DFT results

InTi4S8 (space group R-3m) was studied in r2SCAN meta-GGA, where its average partial charge on indium by Bader partitioning equals 1.11 e, its average partial charge on titanium by Bader partitioning equals 1.80 e and its average partial charge on sulfur by Bader partitioning equals -1.04 e.
Within r2SCAN with HSE06 band edges, interstitial Al in Sr2Al2O5 (space group Ima2) (in the growth that favours it most) (remark: further charges may be stable) is found to have a formation energy (charge +3, Fermi level at VBM) of -5.49 eV, a formation energy (charge +2, Fermi level at VBM) of -1.81 eV and a formation energy (charge +1, Fermi level at VBM) of 1.71 eV.